Computed values

Compound, Space group, Theory, Total magnetic moment per formula unit [μB]
CsMgAs, P4/nmm, r2SCAN+rVV10, 0.00